Computed values

crystal, symmetry, case, theory, remark, result
L12 TiAl3, "Pm-3m, No. 221", "germanium substitutional on aluminum (Ge_Al), site fraction 1/24", HSE, -, DOS near EF (about ±0.4 eV) 0.450 states/eV per atom
Co2 Fe1 Rh1, "C2/m, No. 12", -, GGA-PBEsol, -, smallest separation between any rhodium atom and another atom 2.537 Å
InAl4Sb5, Imm2, "C on Sb's site, site 4d at 0 0.3 0.25", HSE, -, (0/−) thermodynamic transition level above the valence band edge 0.03 eV; (0/−) thermodynamic transition level below the conduction band edge 1.57 eV
Ga1 Ir1 Rh1 Zr1, "I-4m2, No. 119", -, r²SCAN, -, principal component of the electric field gradient at the zirconium site -1.13 ×10²¹ V/m²; EFG asymmetry (Zr) 0.00; absolute value of the nuclear quadrupole coupling constant of zirconium 4.79 MHz; Zr NQR frequency ν_NQR (highest line) 1.44 MHz; principal component of the electric field gradient at the rhodium site 2.86 ×10²¹ V/m²; EFG asymmetry (Rh) 0.00
Au3 Ba2 Cu1 Sb4, "P-4m2, No. 115", -, r²SCAN+rVV10, -, principal component of the electric field gradient at the barium site 2.28 ×10²¹ V/m²; EFG asymmetry (Ba) 0.29; absolute value of the nuclear quadrupole coupling constant of barium 13.0 MHz; Ba NQR frequency ν_NQR (highest line) 6.60 MHz; principal component of the electric field gradient at the copper site -0.70 ×10²¹ V/m²; EFG asymmetry (Cu) 0.00
M'-type TmTaO4, -, calculated at 300 K, r²SCAN, -, median free path ℓ of the phonons that carry heat 21 nm; thermal-conductivity-weighted median phonon group velocity 2.7 km s⁻¹; median lifetime of the phonons responsible for heat conduction 7.8 ps
C3 Ta2 Ti4 Zn3, "C2/c, No. 15", -, r²SCAN, -, g(EF) 0.42 per eV per atom
K2 Ni1 S4 Ti1, "C2/c, No. 15", -, r²SCAN+rVV10, -, mean atomic spin moment of nickel including its induced spin density 2 μB
Ce2CoNi2, C2/m, -, r²SCAN, -, atomic volume 17.2 Å³/atom
Sb3Ru on amorphous HfSiO4, -, -, r²SCAN, a learned potential made the glass, electrode work function (WF) after interface cleavage 4.47 eV; rigid work of separation 0.169 J/m^2
Ca2 Cd1 O3, "P-3m1, No. 164", same cell size and shape as Ca2MgO3, r²SCAN, -, static k value 11.5
Cl3 Cs1 Na1 Rb1, "P2_1/m, No. 11", -, r²SCAN+rVV10, -, atomic volume 32.5 Å³/atom